Calculated properties

AgHgZnInSeS3 (#17) was studied in DFT (r2SCAN), where its computed smallest direct gap equals 0.68 eV.
Within r2SCAN with HSE06 band edges, N substituting for O in Sc6TeO12 (#148) (on the 18f position with (x, y, z) = (0.03, 0.19, 0.88)) (remark: further charges may be stable) is found to have a zero-phonon line for electron capture in charge state 0 of 3.30 eV and a mean phonon energy of the q → q − 1 electron-capture transition with q = 0 of 57 meV.
Within DFT-PBEsol, CrMn2Ru (Fm-3m) (remark: doubtful) is found to have a mean density of states in a window of roughly ±0.2 eV centred on E_F of 0.866 states/eV per atom, a mean Fermi speed of 2.213 10⁵ m/s, a spin polarisation of the electronic states near the Fermi level of 71.38 %, a Hill-averaged shear modulus G_H of 70.32 GPa, a Young's modulus E in the Hill approximation of 185.4 GPa and a C11 of 219.6 GPa.
Sc3HfRu4 (#166) was studied in DFT (r2SCAN), where its volume-specific absorption cross-section σ_abs/V of a small sphere in H₂O (400–700 nm) equals 12 μm²/μm³ and its volume-specific absorption cross-section σ_abs/V of a small sphere in H₂O (700–1350 nm) equals 11 μm²/μm³.
Within DFT (r2SCAN), Gd2GeB2O8 (#60) is found to have a mean on-site interatomic force constant (IFC) for Gd of 217 N/m, a mean on-site interatomic force constant (IFC) for Ge of 609 N/m, a mean on-site interatomic force constant (IFC) for B of 476 N/m and a mean on-site interatomic force constant (IFC) for O of 307 N/m.
The (011) face of farringtonite (Mg3(PO4)2) (O termination above Mg, O, P and O, from the bulk band edges) was studied in hybrid DFT (HSE06), where its surface ionization potential (IP) equals 9.14 eV.
Within HISS, a (100) film of SrAu4ZnIn (about 7 Å thick) is found to have a mean density of states in a window of roughly ±0.2 eV centred on E_F of 0.301 states/eV per atom.
Within HSE06 with spin–orbit coupling, the InGaP (50% In)/In0.25Al0.375Ga0.375P interface grown on GaAs(001) is found to have a conduction band discontinuity ΔE_c (positive if higher in In0.25Al0.375Ga0.375P) of -0.0748 eV, a valence band discontinuity ΔE_v (positive if higher in In0.5Ga0.5P) of 0.117 eV, a computed E_g(In0.5Ga0.5P) of 1.94 eV and a computed E_g(In0.25Al0.375Ga0.375P) of 1.98 eV.
glassy Si64C17N11O8 (2.235 g/cc) was studied in DFT (r2SCAN) (remark: a learned potential made the glass), where its zero-frequency dielectric constant equals 11.798.
Mn7SnN2 (P4/mmm) was studied in DFT (r2SCAN), where its nearest-neighbour bond length d(Mn–N) equals 1.97 angstrom, its Mn–Mn nearest-neighbor distance equals 2.77 angstrom and its nearest-neighbour bond length d(Mn–Sn) equals 2.86 angstrom.
Within HSE06 with spin–orbit coupling, the InGaP (75% In)/InGaAs (62.5% In) interface grown on InP(001) is found to have a conduction band discontinuity ΔE_c (positive if higher in In0.625Ga0.375As) of -0.419 eV, a valence band discontinuity ΔE_v (positive if higher in In0.75Ga0.25P) of -0.382 eV, a computed E_g(In0.75Ga0.25P) of 1.34 eV and a computed E_g(In0.625Ga0.375As) of 0.536 eV.
Fe4Rh (#87) was studied in DFT (r2SCAN), where its average Bader volume per Fe atom equals 11.4 Å³ and its average Bader volume per Rh atom equals 16.3 Å³.